First-principles data

compound	symmetry	theory	static dielectric constant
RbAs	P212121	r²SCAN and r²SCAN+rVV10	9.8